Computed values

MnGeF6 (Fm-3m), (100) surface | r2SCAN+U | specific surface energy 0.37 J m-2
In2Ta3Te6 (R32) | r2SCAN+rVV10 | D(E_F) 0.37 per eV per atom
Au1 Ba2 Pd6 Sb1 (C2/m) | r²SCAN | calculated band gap 0.00 eV
Cd3O2S (Cc), S on Cd's site, site 4a at 0 0.08 0 | HSE | transition level ε(4+/3+) measured from the VBM 0.93 eV | transition level ε(4+/3+) measured down from the CBM 0.21 eV | transition level ε(3+/2+) measured from the VBM 1.02 eV | transition level ε(3+/2+) measured down from the CBM 0.12 eV
Be1 Te4 Zn3 (P4̄3m), point defect Cr_Zn | r2SCAN+rVV10 with HSE06 band edges | ZPL energy for electron capture by the 0 charge state 1.43 eV | Franck–Condon relaxation energy on electron trapping by the 0 charge state 0.14 eV | mean energy of the phonons coupled to electron capture by a center of charge 0 26 meV | Huang–Rhys factor S (lower bound, electron capture, q = 0) 5.3 | classical barrier for nonradiative electron capture in the 0 charge state 3.07 eV | luminescence band maximum for radiative capture of an electron by the defect with charge 0 1.29 eV
Pd5 Tl3 (P3̄m1) | r²SCAN | magnetic moment 0.00 μB/atom
R3̄m SnSb₂Te₄(0001) on Fddd Sc₂S₃(001) | r2SCAN+rVV10 with HSE06 band edges | VBO (SnSb₂Te₄ − Sc₂S₃) 0.89 eV | CBO (SnSb₂Te₄ − Sc₂S₃) -0.82 eV
Al2 Ni5 Zn1 (I4/mmm) | r²SCAN | average QTAIM charge of Ni -0.82 e | average QTAIM charge of Zn 0.21 e | average QTAIM charge of Al 1.94 e
BeSnP2 (I-42d), at 600 K | r²SCAN | lattice thermal conductivity κ_L 16 W/mK | monoisotopic lattice thermal conductivity 17 W/mK | κ_ph with boundary scattering for 100 nm grains 6.2 W/mK | lattice thermal diffusivity α_L 7.9 mm²/s | heat capacity at constant volume (C_v) 1.97 MJ/(m³ K) | heat-capacity-weighted anharmonic phonon linewidth as a percentage of frequency 0.79
B1 Pd2 (Pnnm), spin-orbit: if heavy | isotropic Eliashberg theory in r2SCAN | isotropic Migdal–Eliashberg critical temperature 0.0 K
C3 Ga1 Ti2 Zr2 (P6₃/mmc) | r²SCAN | small-sphere absorption in water over the 400–700 nm range 15 μm²/μm³ | small-sphere absorption in water over the 700–1350 nm range 5.4 μm²/μm³
Ge2 Hf1 Ir1 (P4/nmm) | r²SCAN (remark: without LO-TO splitting) | maximum zone-center phonon frequency (no LO-TO splitting) 241 1/cm
K2Mg2SbAs (P4mm) | r2SCAN+rVV10 | E_form -0.78 eV/atom
Be2 Cl8 Cs1 Sb1 (R3̄) | r2SCAN+rVV10 | electron effective mass m* 4.60 m₀
Ag1 Au1 Mg1 (Cmcm) | r²SCAN | calculated band gap with SOC 0.00 eV
Hf2 Pt9 Ti1 (P3̄m1), biaxially strained by -2.25% in the (0001) plane, cell otherwise fixed | GGA-PBEsol | softest optical mode frequency at q = 0 (negative if unstable) 80.62 1/cm
Cmcm HfGe2(010) on P-3m1 HfS2(0001) | r2SCAN+rVV10 with HSE06 band edges (remark: this method failed a lab check: a barrier's change between two metals on one substrate) | barrier height Φ_Bn 0.208 eV | barrier height Φ_Bp 1.64 eV
Au1 Pd5 Zn6 (Cmmm) | r²SCAN | reflectivity at 450 nm 46 % | reflectivity at 550 nm 56 % | reflectivity at 633 nm 67 % | reflectivity at 650 nm 69 %
Ca3 Ir2 Si4 (C2/m), point defect Na_Ca (8-fold site), site fraction 1/9 | r2SCAN+rVV10 | ΔE_sub 1.38 eV
CdZn3STe3 (R3m) | GGA-PBEsol | softest optical mode frequency at q = 0 (negative if unstable) 46.46 1/cm
BaP (Pbca) | r2SCAN+rVV10 | vibrational free energy at 50 K 27 meV/atom | vibrational free energy at 100 K 21 meV/atom | vibrational free energy at 200 K -3 meV/atom | vibrational free energy at 298 K -38 meV/atom | vibrational free energy at 600 K -189 meV/atom | vibrational free energy at 1000 K -449 meV/atom
Ag5 Ca6 Sb1 (Immm) | r²SCAN | Fermi-level DOS projected onto Ca 3d orbitals (per eV per Ca atom) 0.43 | Fermi-level DOS projected onto Ag 4d orbitals (per eV per Ag atom) 0.022 | Fermi-level DOS projected onto Sb 5s orbitals (per eV per Sb atom) 0.015 | Fermi-level DOS projected onto Sb 5p orbitals (per eV per Sb atom) 0.14
Br6 Mo1 Rb2 (Fm3̄m) | HSE | calculated band gap 1.03 eV
TlCrGe2Cl8 (P-3) | r2SCAN+U+rVV10 | electron effective mass m* 3.70 m₀